Q: What does r2SCAN+rVV10 give for Rb$_{3}$Tm$_{2}$PuS$_{6}$ (C2/m, no. 12)?
A: The site-projected moment m(Pu), neglecting 4f moments is 4.72 Bohr magnetons.

Q: What does r²SCAN give for TmFe4Ge2 (Pnnm)?
A: The site-projected moment m(Tm), neglecting 4f moments is -0.10 Bohr magnetons and the site-projected moment m(Ge), neglecting 4f moments is -0.05 Bohr magnetons.

Q: What does r²SCAN give for Pr2Nd3PuN6 (C2/m)?
A: The site-projected moment m(Pu), neglecting 4f moments is 3.96 Bohr magnetons.